| Compound | Space group | Functional | Result |
|---|---|---|---|
| rhodium vanadium oxide RhVO4 | Cmm2, No. 35 | r2SCAN+U | unit cell volume (12 atoms) 122.6 Å³ |
| intermetallic NbCu5 | F-43m, No. 216 | r2SCAN meta-GGA | unit cell volume 303.3 Å³; number of atoms in the cell 24 |
| Pt8Sn | I4/mmm | r2SCAN meta-GGA | unit cell volume 283.3 Å³; number of atoms in the cell 18; volume per atom 15.74 Å³ |
| silver aluminum oxide AgAlO2 | I-42d, No. 122 | MACE-MPA-0+D3(BJ) (machine-learned potential) | unit cell volume 205.0 Å³; number of atoms in the cell 16 |
| ytterbium bromide YbBr2 | Pnnm, No. 58 | GGA-PBEsol | unit cell volume (6 atoms) 184.1 Å³ |
| Mn2Se4Si olivine | - | r2SCAN meta-GGA | unit cell volume 642.3 Å³; number of atoms in the cell 28 |
| intermetallic HfCuAl2 | P4/mmm, No. 123 | optB88-vdW | unit cell volume (Z = 1) 64.92 Å³ |
| titanium molybdenum carbide TiMoC | I-4m2, No. 119 | GGA-PBE | unit cell volume (Z = 4) 156.6 Å³ |
| Hg2ZnSe3 | I-4m2 | r2SCAN meta-GGA | unit cell volume (Z = 2) 326.2 Å³; volume per atom 27.18 Å³ |
| FeO6SbTi | P-31c, No. 163 | r2SCAN+U | unit cell volume (Z = 2) 195.1 Å³; volume per atom 10.84 Å³ |
| BaSc2As2 | I4/mmm | PET-MAD-S 1.6 (machine-learned potential) | unit cell volume 267.6 Å³; number of atoms in the cell 10 |
| hafnium zirconium oxide HfZr3O8 | I-42m, No. 121 | GGA-PBEsol | unit cell volume 264.5 Å³; number of atoms in the cell 24 |